Calculated properties

formula & symmetry & case & functional & remark & result \\
\hline
indium oxide (100) [Ia$\bar{3}$] on an AgYTe$_{2}$ (001) [P$\bar{4}$2$_{1}$m] substrate & - & - & r2SCAN+rVV10 & - & work of separation 1.62 J/m²; shortest distance across 2.05 Å; interface dipole 0.15 eV \\
ordered NaSe$_{0.5}$S$_{1.5}$ & P2$_{1}$/c, No. 14 & - & DFT-r2SCAN & - & formation energy -0.71 eV per atom \\
Li$_{5}$NBr$_{2}$ & Immm, No. 71 & at 300 K & DFT-r2SCAN & - & lattice thermal conductivity (a) 2.9 W/(m K); lattice thermal conductivity (b) 2.0 W/(m K); lattice thermal conductivity (c) 1.8 W/(m K) \\
AlInMgO$_{4}$ & R3m, No. 160 & - & MS0 & - & volume 11.2 Å³ per atom \\
In2SiS3 & P-1 & - & r2SCAN+rVV10 & - & isochoric specific heat at 298 K 0.379 J/(g K) \\
IrNiSc$_{2}$ & P4/mmm, No. 123 & - & DFT-r2SCAN & - & field gradient Vzz (Sc) -2.36 ×10²¹ V/m²; field gradient's asymmetry (Sc) 0.85; quadrupole coupling size (Sc) 12.6 MHz; highest NQR line (Sc) 2.48 MHz; field gradient Vzz (Ni) 0.30 ×10²¹ V/m²; field gradient's asymmetry (Ni) 0.00 \\
LaPtIrP2 & I-4m2 & - & DFT-HSE06 & - & lowest optical phonon at the zone centre (negative if imaginary) 69.17 cm⁻¹ \\
SnLa$_{3}$N$_{2}$(011) & Pmmn, No. 59 & Sn termination above La$_{2}$N & r2SCAN+rVV10 & - & work function 2.90 eV \\
Y$_{2}$BaK$_{7}$B$_{15}$O$_{30}$ & R32, No. 155 & Sr on the K site (SrK), site 9d at 0.49 0 0, in the growth that favours it most & r2SCAN with HSE06 band edges & further charges may be stable & formation energy with Fermi level in mid gap -0.98 eV \\
73.3SiO$_{2}$–22TiO$_{2}$–4.7Al$_{2}$O$_{3}$ glass (mol%) & - & - & r2SCAN+rVV10 & a learned potential made the glass & density 2.47 g/cm³ \\
Rh$_{6}$Ti$_{5}$Sc & Cmmm, No. 65 & - & DFT-r2SCAN & - & electrons per atom (filled shells, Sc 3d) 1.8; band centre from the Fermi level (filled shells, Sc 3d) -2.64 eV; electrons per atom (filled shells, Ti 3d) 2.7; band centre from the Fermi level (filled shells, Ti 3d) -2.62 eV; electrons per atom (filled shells, Rh 4d) 8.3; band centre from the Fermi level (filled shells, Rh 4d) -3.35 eV \\
tetragonal lutetium digermanate & - & electrons in the conduction band & r2SCAN with spin–orbit coupling & - & highest power factor over relaxation time (300 K) 2.7 ×10¹⁰ W/(m K² s); highest power factor over relaxation time (600 K) 7.4 ×10¹⁰ W/(m K² s); highest power factor over relaxation time (900 K) 14 ×10¹⁰ W/(m K² s) \\